Ga2Sr5As (space group I4/mcm, #140) was studied in r2SCAN meta-GGA, where its distance to the convex hull equals 53 meV per atom, its cohesion energy equals 2.82 eV/atom, its DOS(EF) equals 0.42 per eV per atom, its band-structure Sommerfeld coefficient γ_band equals 7.84 mJ/(mol K²) and its ρ equals 4.09 g/cm^3.

Within r2SCAN meta-GGA, Ga9Rh2Sr (space group P6/mmm, #191) is found to have a distance to the convex hull of 37 meV per atom, a cohesion energy of 3.64 eV/atom, a DOS(EF) of 0.14 per eV per atom, a band-structure Sommerfeld coefficient γ_band of 4.0 mJ/(mol K²) and a ρ of 6.90 g/cm^3.

Within PBEsol+DMFT at 600 K with a fixed double counting, Ti6GeN (space group R-3m, #166) is found to have a magnetic-ion share of the DMFT DOS at the gap edge where that share is smaller (0 if gapless or if a wide band sets the gap) of 0.00 % and an electronic heat capacity coefficient by DMFT of 10.96 mJ/(mol K²).

Co3Ni2AgIn2 (space group R3m) was studied in PBEsol+DMFT, where its electronic specific heat coefficient equals 127.52 mJ/(mol K²).

ordered Sn0.25Ge0.75S (space group Pm, #6) was studied in r2SCAN+rVV10, where its CV at 50 K equals 15.8 J/(mol K), its CV at 100 K equals 30.6 J/(mol K), its CV at 200 K equals 43.0 J/(mol K), its CV at 298 K equals 46.6 J/(mol K), its CV at 600 K equals 49.0 J/(mol K) and its CV at 1000 K equals 49.6 J/(mol K).

Ca5Sb3F (space group I4/mcm, #140) was studied in r2SCAN+rVV10, where its CV at 50 K equals 78.3 J/(mol K), its CV at 100 K equals 153.0 J/(mol K), its CV at 200 K equals 200.7 J/(mol K), its CV at 298 K equals 213.3 J/(mol K), its CV at 600 K equals 221.4 J/(mol K) and its CV at 1000 K equals 223.2 J/(mol K).

ordered Ge0.2Si0.8 (space group Imma, #74) was studied in PET-OMAD-S (machine-learned potential), where its softest optical mode frequency at q = 0 (negative if unstable) equals 76.99 cm^-1, its directionally averaged linear coefficient of thermal expansion (CTE) at 300 K equals 1.686 ppm/°C, its Grüneisen parameter at 300 K equals 0.252, its heat capacity at constant pressure (300 K) equals 20.70 J/(mol K) and its S at 298.15 K equals 23.41 J/(mol K).

SrBOF3 (space group P21/c) was studied in r2SCAN meta-GGA, where its phonon contribution to the entropy (T = 50 K) equals 9.6 J/(mol K), its phonon contribution to the entropy (T = 100 K) equals 34.8 J/(mol K), its phonon contribution to the entropy (T = 200 K) equals 82.8 J/(mol K), its phonon contribution to the entropy (T = 298 K) equals 121.2 J/(mol K), its phonon contribution to the entropy (T = 600 K) equals 205.2 J/(mol K) and its phonon contribution to the entropy (T = 1000 K) equals 275.4 J/(mol K).

VS (space group Cm, #8) (in the NbS lattice) was studied in PBEsol+DMFT, where its electronic specific heat coefficient equals 14.120 mJ/(mol K²).

Ni3Sn4 with 5 of 12 Sn atoms replaced by Pb was studied in r2SCAN meta-GGA (remark: it fails the test of stability), where its volume change vs. the unreacted elements equals -11.25 %, its ΔHf equals -0.0940 eV/atom and its formation energy relative to competing phases equals 0.1106 eV/atom.

Pt2Ni3Sc4 (space group C2/m, #12) was studied in r2SCAN meta-GGA, where its distance to the convex hull equals 77 meV per atom, its cohesion energy equals 5.38 eV/atom, its DOS(EF) equals 0.61 per eV per atom, its band-structure Sommerfeld coefficient γ_band equals 12.96 mJ/(mol K²), its ρ equals 8.48 g/cm^3 and its heat of formation with spin-orbit effects included equals -0.776 eV/atom.

NiTaS3 (space group P21/m, #11) was studied in r2SCAN+rVV10, where its distance to the convex hull equals 105 meV per atom, its cohesion energy equals 5.36 eV/atom, its DOS(EF) equals 0.43 per eV per atom, its band-structure Sommerfeld coefficient γ_band equals 5.10 mJ/(mol K²), its ρ equals 5.90 g/cm^3 and its heat of formation with spin-orbit effects included equals -0.856 eV/atom.

Within PBEsol+DMFT, Rh4CuCoTi6 (space group I4/mmm, #139) is found to have an electronic specific heat coefficient of 46.66 mJ/(mol K²).

Within r2SCAN+U, MgNiPdO4 (space group Imma) is found to have a CV at 50 K of 10.5 J/(mol K), a CV at 100 K of 39.9 J/(mol K), a CV at 200 K of 96.6 J/(mol K), a CV at 298 K of 128.8 J/(mol K), a CV at 600 K of 161.0 J/(mol K) and a CV at 1000 K of 169.4 J/(mol K).

Within r2SCAN meta-GGA, Co3GeSb5 (space group P2/m, #10) is found to have a distance to the convex hull of 99 meV per atom, a cohesion energy of 3.45 eV/atom, a DOS(EF) of 0.11 per eV per atom, a band-structure Sommerfeld coefficient γ_band of 2.43 mJ/(mol K²), a ρ of 8.16 g/cm^3 and a heat of formation with spin-orbit effects included of -0.027 eV/atom.

Within PBEsol+DMFT, FeZrHf5As2 (space group Amm2, #38) is found to have an electronic specific heat coefficient of 21.429 mJ/(mol K²).

Within r2SCAN meta-GGA, Al4Cu3PtY2 (space group P-4m2, #115) is found to have a distance to the convex hull of 66 meV per atom, a cohesion energy of 4.63 eV/atom, a DOS(EF) of 0.44 per eV per atom, a band-structure Sommerfeld coefficient γ_band of 10.4 mJ/(mol K²), a ρ of 6.43 g/cm^3 and a heat of formation with spin-orbit effects included of -0.630 eV/atom.

Within PBEsol+DMFT, Sn3AgNi3 (space group Cm, #8) is found to have an electronic specific heat coefficient of 9.625 mJ/(mol K²).

Y2SiO4S (space group Pbcm) was studied in r2SCAN meta-GGA, where its CV at 50 K equals 20.8 J/(mol K), its CV at 100 K equals 64.0 J/(mol K), its CV at 200 K equals 120.0 J/(mol K), its CV at 298 K equals 148.0 J/(mol K), its CV at 600 K equals 181.6 J/(mol K) and its CV at 1000 K equals 192.0 J/(mol K).

Within PET-OMAD-S (machine-learned potential), ordered Mg0.25Cd0.75O (space group P-43m, #215) is found to have a softest optical mode frequency at q = 0 (negative if unstable) of 75.24 cm^-1, a directionally averaged linear coefficient of thermal expansion (CTE) at 300 K of 2.436 ppm/°C, a Grüneisen parameter at 300 K of 0.343, a heat capacity at constant pressure (300 K) of 41.34 J/(mol K) and a S at 298.15 K of 52.02 J/(mol K).

Within PBEsol+DMFT, AlCoSi (space group P21/m, #11) is found to have an electronic specific heat coefficient of 4.137 mJ/(mol K²).

AuMo2Ta3 (space group P4/mmm, #123) was studied in r2SCAN meta-GGA, where its distance to the convex hull equals 61 meV per atom, its cohesion energy equals 6.55 eV/atom, its DOS(EF) equals 0.95 per eV per atom, its band-structure Sommerfeld coefficient γ_band equals 13.38 mJ/(mol K²), its ρ equals 15.13 g/cm^3 and its heat of formation with spin-orbit effects included equals -0.147 eV/atom.

TiHfGe(001) surface (space group I4/mmm, #139) (film thickness 14.7 Å) was studied in PBEsol+DMFT, where its electronic specific heat coefficient equals 7.092 mJ/(mol K²).

Co7Ti (space group P-6m2, #187) was studied in PBEsol+DMFT, where its electronic specific heat coefficient equals 55.504 mJ/(mol K²).

Within r2SCAN meta-GGA, AlZr2N (space group R-3m, #166) is found to have a softest optical mode frequency at q = 0 (negative if unstable) of 134.5 cm^-1, a directionally averaged linear coefficient of thermal expansion (CTE) at 300 K of 7.788 ppm/°C, a Grüneisen parameter at 300 K of 1.548, a heat capacity at constant pressure (300 K) of 87.32 J/(mol K) and a S at 298.15 K of 97.88 J/(mol K).

Within r2SCAN meta-GGA, ZnAg2Sr3Ba3 (space group Amm2, #38) is found to have a distance to the convex hull of 91 meV per atom, a cohesion energy of 2.17 eV/atom, a DOS(EF) of 0.83 per eV per atom, a band-structure Sommerfeld coefficient γ_band of 17.64 mJ/(mol K²) and a ρ of 4.38 g/cm^3.

Within PBEsol+DMFT, TiV3 (space group Cmcm) is found to have an electronic specific heat coefficient of 21.940 mJ/(mol K²). Experimentally, V0.75Ti0.25 (alloy, bcc, Im-3m) has a Sommerfeld coefficient of 10.6 mJ/(mol K²) (normal state).

FeSi (space group P21/c) (+1.6% uniaxial strain along [100]) was studied in PBEsol+DMFT, where its electronic specific heat coefficient equals 9.090 mJ/(mol K²). Measurements on FeSi (cubic, P213) find a Sommerfeld coefficient of 5.1 mJ/(mol K²) (linear term below 0.1 K, from defect-induced carriers).

Within r2SCAN+rVV10, amorphous Si53B34H13 (ρ = 2.191 g/cm³) (remark: a learned potential made the glass) is found to have a phonon entropy at 300 K of 1.67 k_B per atom and a zero-point energy of 103 meV per atom.

Within r2SCAN meta-GGA, Au2CdF8 (space group P4/mcc, #124) is found to have a CV at 50 K of 66 J/(mol K), a CV at 100 K of 131 J/(mol K), a CV at 200 K of 199 J/(mol K), a CV at 298 K of 231 J/(mol K), a CV at 600 K of 261 J/(mol K) and a CV at 1000 K of 270 J/(mol K).

Within PBEsol+DMFT, CoNi3 (space group P63/mmc, #194) is found to have an electronic specific heat coefficient of 97.96 mJ/(mol K²).

Sr5Si6 (space group Cmmm, #65) was studied in r2SCAN meta-GGA, where its distance to the convex hull equals 10 meV per atom, its cohesion energy equals 3.87 eV/atom, its DOS(EF) equals 0.49 per eV per atom, its band-structure Sommerfeld coefficient γ_band equals 12.5 mJ/(mol K²) and its ρ equals 3.48 g/cm^3.